PBEsol run on trigonal Sn₄Ge₇Si in P3m1 finished: volume of the unit cell (Z = 1) = 316.2 Å³
TM run on tetragonal La₆Sn₃O₂ in I4/mmm finished: cell volume V (Z = 2) = 627.5 Å³
rSCAN run on AlB2-type VB2 in P6/mmm finished: unit cell volume = 23.29 Å³, number of formula units Z = 1
PET-MAD-S 1.6+D3(BJ) (machine-learned potential) run on monoclinic antimony sesquioxide in P2₁/m finished: cell volume (20 atoms) = 354.4 Å³
r2SCAN run on orthorhombic PdPt₃Ge₂ in Pmc2₁ finished: unit cell volume (12 atoms) = 186.5 Å³, volume per atom = 15.54 Å³
HSE06 run on trigonal Ti₃V₃C₄ in P3m1 finished: cell volume V = 112.1 Å³, number of atoms in the cell = 10
PBE run on rhombohedral In₃Ga₂Sb₄As in R3m finished: unit-cell volume (hexagonal axes) = 980.0 Å³, number of formula units Z = 3
r2SCAN run on trigonal YScAlN₃ in P3m1 finished: unit-cell volume = 68.54 Å³, number of atoms in the cell = 6
LDA run on SrIr2Sn2 in P4/nmm finished: cell volume (Z = 2) = 213.0 Å³
r2SCAN run on monoclinic Be₂PH₂Cl₃ in C2 finished: volume of the conventional unit cell (Z = 2) = 287.7 Å³
r2SCAN run on orthorhombic Hf₄Ta₂TlB₈Bi in Imm2 finished: unit cell volume = 431.0 Å³, number of atoms in the cell = 32
vdW-DF-cx run on NiAs-type SnCu finished: cell volume V (4 atoms) = 74.08 Å³